Computed values

r²SCAN gives Cs1 N3 O11 U1 (#167) an isochoric specific heat at 298 K of 0.442 J/(g K).
r2SCAN+rVV10 gives O13 Re2 S2 (#32) an isochoric specific heat at 298 K of 0.427 J/(g K).